With r²SCAN+U, we obtain for BaV2O14H2Se4 (space group P2_1/c) an elastic constant (C11) of 108 GPa, an elastic constant (C12) of 21.5 GPa, an elastic constant (C13) of 31.2 GPa, an elastic constant (C22) of 56.4 GPa, an elastic constant (C23) of 22.7 GPa and an elastic constant (C33) of 121 GPa.
Calculations on GaPd2Ca (space group P6_3/mmc) with r2SCAN yield a mean Bader charge (Ca) of 1.41 e, a mean Bader charge (Pd) of -0.84 e and a mean Bader charge (Ga) of 0.27 e.